Simulation summary

Q: What does r2SCAN give for Mn2Hg2SeTe3 (space group Cm) (on the lattice of Zn2Hg2SeTe3)?
A: The net magnetization is 1.25 Bohr magnetons per atom.